Computed values

- rhombohedral TlPrHgTe3 (R3m): r2SCAN+rVV10 unit cell volume (hexagonal axes) 645.3 Å³, number of atoms in the cell 18, volume per atom 35.85 Å³